Computed values

Compound & Space group & Case & Method & Remark & Result \\
\hline
Ba2PrSbO6 & Fm-3m, No. 225 & - & DFT-HSE06 & 4f levels left out & computed bandgap 5.69 eV \\
Ru2AlGe & P4/mmm & - & DFT-r2SCAN & - & density of states at the Fermi level 0.48 per eV per atom \\
Sr2CuRhO5 & Cmc21 & - & DFT-HSE06 & - & computed bandgap 1.34 eV \\
4H-SiC & P63mc & Mg on Si's site next to vanadium (V, which isn't a vacancy) on Si's site & DFT-HSE06 & - & binding energy (positive = bound) for Fermi level at the valence band maximum 0.23 eV; binding energy (positive = bound) for Fermi level in the middle of the gap 0.85 eV; binding energy (positive = bound) for Fermi level at the conduction band minimum -0.79 eV; binding energy (positive = bound) for neutral defects 1.29 eV \\
ludwigite-type Ni5SnO4(BO3)2 & Pnma, No. 62 & - & r²SCAN+U & - & elastic constant C11 321 GPa; elastic constant C12 114 GPa; elastic constant C13 133 GPa; elastic constant C22 265 GPa; elastic constant C23 104 GPa; elastic constant C33 363 GPa \\
BaSrAu2 & P4/mmm & - & DFT-r2SCAN & - & lightness (L*) 69; CIELAB a* 0.00; CIELAB b* 29; chroma in the CIE L*a*b* colour space 29 \\
LaZn5 & P6/mmm, No. 191 & (21-31) face & DFT-r2SCAN & - & workfunction 3.83 eV \\
MgAgCl3 & P-31m & +2.4% biaxial strain in the (11-20) plane & DFT-PBEsol & - & low-frequency dielectric constant 6.5 \\
TlCrMoF6 & C2/c & - & r²SCAN+U & - & cell volume per atom 18.1 Å³/atom \\
cassiterite (stannic oxide) & - & shear strain of +2.4% between the [001] and [110] directions & DFT-r2SCAN & - & lowest zone-center optical phonon frequency (negative if imaginary) 119.2 1/cm \\
orthorhombic Ba2ZnSb2(010)/cubic Sc2O3(100) heterojunction & - & - & r²SCAN+rVV10 with HSE06 band edges & - & valence band offset (film relative to the substrate) 4.15 eV \\
Rb3Cu2CoCl9 & P-3m1, No. 164 & - & r²SCAN+U & - & shortest Cu–Cl bond length 2.42 angstrom; shortest Co–Cl bond length 2.44 angstrom; shortest Rb–Cl bond length 3.44 angstrom \\